Simulation summary

Formula, Symmetry, Functional, Unit-cell volume (hexagonal axes) [Å³], Number of formula units Z
Hg4Bi5, R-3m, r2SCAN, 788.4, 3